Simulation summary

Within r2SCAN+D3(BJ), S1 Sn1 Ta1 Te3 (space group P3m1) is found to have a unit-cell volume (6 atoms) of 167.9 Å³.
F6 Pd1 Rb2 (space group Fm-3m) was studied in r2SCAN, where its unit cell volume (36 atoms) equals 622.4 Å³.
Ag2 Ga2 Sc1 Sr1 (space group P-3m1) was studied in HSE06, where its unit cell volume (Z = 1) equals 135.0 Å³.
Ca1 Hg6 Zr1 (space group Fm-3m) was studied in PBEsol, where its unit cell volume equals 700.5 Å³, its number of atoms in the cell equals 32 and its volume per atom equals 21.89 Å³.